Simulation summary

Compound	Symmetry	Case	Method	Remark	Result
PdSCl4	C2/c	-	r2SCAN+rVV10	-	theoretical Eg (direct) 0.38 eV
Pd9Cu2Te	P4/mmm	-	HSE06	-	largest unsigned sphere-projected magnetic moment among palladium sites 0.38 μ_B
NbAs(103) on a Ta2O5(110) substrate	-	-	r2SCAN+rVV10	-	shortest nearest-neighbor distance across the interface 2.13 Å; interface dipole 0.179 eV
LaAlO3(10−10)/Pd(001) interface	-	-	r2SCAN+rVV10	this method failed a lab check: a work of adhesion's change between two substrates	work of separation 1.28 J m-2; metal–substrate work of adhesion Wa (not exceeding 2σ_metal) 1.28 J m-2; equilibrium contact angle 113 degrees
sodalite-type Mg4P6N12S	-	hole transport	r2SCAN with spin–orbit coupling	The holes are so heavy that they may hop rather than move in bands, which the calculation assumes	Seebeck coefficient at 600 K and a carrier concentration of 1e+18 cm⁻³ 855 μV/K; Seebeck coefficient at 600 K and a carrier concentration of 1e+19 cm⁻³ 656 μV/K; Seebeck coefficient at 600 K and a carrier concentration of 1e+20 cm⁻³ 458 μV/K; Seebeck coefficient at 600 K and a carrier concentration of 1e+21 cm⁻³ 258 μV/K
PtCu3Al4	P4/mmm	-	r²SCAN	-	ΔEf -0.41 eV per atom
RbLuTe2	P6_3/mmc	-	r²SCAN	-	ΔEf -1.58 eV per atom
Ca2InRhO6(10-1)	P2_1/c	top layer O, then O, O and Ca2InRh	r²SCAN	-	surface formation energy 1.33 J m-2
Fe3PdPt12	P4/mmm	-	r²SCAN	-	magnetization 0.74 T; spin polarization at the Fermi level -4 %
CsNO2	P3_121	Cl atom occupying an O lattice site (Cl_O), chemical potentials set by the host's decomposition products	r2SCAN with HSE06 band edges	further charges may be stable	ΔHf (EF = E_VBM + Eg/2) 3.07 eV
Fe2MnGa	P4/mmm	-	r²SCAN	-	net spin moment 2.04 μ_B/atom
Sc2Ni2Zn	P4/m	-	r²SCAN	-	net spin moment 0.00 μ_B/atom
a-Y0.7B0.3O1.09N0.27/4H-SiC heterojunction	-	-	dielectric-dependent PBE0	a learned potential made the glass	theoretical gate dielectric bandgap 5.120 eV
Ca4SbAsO	I4mm	temp. 600 K	r²SCAN	-	κL ∥ a (within one 100 nm grain) 1.6 W/m-K; intragrain lattice thermal conductivity along b for a grain size of 100 nm 1.6 W/m-K; phonon thermal conductivity in the c direction inside one 100 nm grain 1.0 W/m-K
crystalline Mo3AlN4 deposited on a-HfO2, with 2 interfacial O atoms per nm²	-	-	r2SCAN with HSE06 band edges	a learned potential made the glass; doubtful	EF − Ev at the interface 3.755 eV
HgIn	R-3m	-	r²SCAN	-	11 component of the elastic stiffness tensor in Voigt notation 39.8 GPa; 12 component of the elastic stiffness tensor in Voigt notation 25.1 GPa; 13 component of the elastic stiffness tensor in Voigt notation 35.2 GPa; 33 component of the elastic stiffness tensor in Voigt notation 64.2 GPa; 44 component of the elastic stiffness tensor in Voigt notation 13.1 GPa; 14 component of the elastic stiffness tensor in Voigt notation -7.8 GPa